Computed values

- Ru2RhNi2Al5 (P4mm): DFT-PBEsol unit cell volume (10 atoms) 126.3 Å³
- BiCo2O6 (P-31m): DFT-r2SCAN unit cell volume 94.50 Å³, number of atoms in the cell 9
- SiGe (P63/mmc): DFT (LDA) unit cell volume (4 atoms) 69.98 Å³
- hexagonal niobium disilicide: DFT-PBEsol unit cell volume (9 atoms) 129.5 Å³
- Hf3ZrSe8 (P2/m): DFT-PBEsol (remark: doubtful: it relaxed to a cell whose proportions differ from the given one's by over 8%) unit cell volume 305.0 Å³, number of formula units Z 1, volume per atom 25.42 Å³
- perovskite SrVO3: r²SCAN+U unit cell volume (Z = 1) 56.80 Å³
- Pd2HgTe3 (P-3m1): PET-OMat-S (machine-learned potential) unit cell volume (Z = 2) 306.8 Å³, volume per atom 25.57 Å³
- SnSi7 (Pmm2): DFT-r2SCAN unit cell volume 173.7 Å³, number of atoms in the cell 8
- K2VCl5Br (I4mm): DFT-r2SCAN unit cell volume (Z = 2) 475.7 Å³
- DyMn4Cu3O12 (Im-3): PBE+U unit cell volume (40 atoms) 407.6 Å³
- 1T-hafnium ditelluride (P-3m1): vdW-DF3-opt2 unit cell volume (3 atoms) 88.83 Å³
- Ag2CdGeSe2Te2 (Fmm2): DFT-PBEsol unit cell volume 907.9 Å³, number of atoms in the cell 32, volume per atom 28.37 Å³
- high-temperature hexagonal barium aluminate: DFT-r2SCAN unit cell volume (14 atoms) 208.6 Å³
- ε-zirconium dihydride: DFT-r2SCAN unit cell volume 54.91 Å³, number of atoms in the cell 6
- NaCuS (P63/mmc): DFT-PBEsol unit cell volume 105.4 Å³, number of formula units Z 2, volume per atom 17.56 Å³
- K2Fe4O7 (P-31m): DFT-PBE unit cell volume 162.4 Å³, number of atoms in the cell 13
- In6AsP2Sb3 (P31m): RPBE+D3 unit cell volume 378.3 Å³, number of atoms in the cell 12, volume per atom 31.53 Å³
- NbCu2Al (P4/mmm): AM05 unit cell volume (4 atoms) 54.75 Å³
- GaAlAsSb (Pmm2): DFT-r2SCAN unit cell volume 103.6 Å³, number of formula units Z 1
- Ge2Si2BiAs5 (P-3m1): r²SCAN+rVV10 unit cell volume 498.0 Å³, number of atoms in the cell 20, volume per atom 24.90 Å³
- Zr2O3 (P42/nmc): DFT-r2SCAN unit cell volume 112.7 Å³, number of formula units Z 2
- LuNiPb (P-62m): DFT-PBEsol unit cell volume 174.2 Å³, number of atoms in the cell 9
- TiAg (P4/mmm): DFT-HSE06 unit cell volume (Z = 1) 33.90 Å³
- TaPt3 (Pm-3m): DFT-HSE06 unit cell volume (Z = 1) 62.16 Å³, volume per atom 15.54 Å³
- Sc5InN6 (C2/m): DFT-PBE unit cell volume (Z = 2) 282.9 Å³
- Be(BF4)F (P-62c): DFT-r2SCAN unit cell volume 753.1 Å³, number of atoms in the cell 42
- Sc3Al2 (P42/mnm): DFT-PBEsol unit cell volume 413.0 Å³, number of formula units Z 4, volume per atom 20.65 Å³
- ZnAl2GeN4 (Pmn21): DFT-r2SCAN unit cell volume (Z = 2) 174.2 Å³
- Ta3Nb2Pt (P4/mmm): DFT-r2SCAN unit cell volume 105.1 Å³, number of atoms in the cell 6
- AlSiCN (Pmc21): DFT-r2SCAN unit cell volume (8 atoms) 83.28 Å³
- NbCdI4 (C2/m): r²SCAN+rVV10 unit cell volume (12 atoms) 403.1 Å³, volume per atom 33.60 Å³
- CsCuZrN2 (P-4m2): PET-MAD-S 1.6 (machine-learned potential) unit cell volume (5 atoms) 99.51 Å³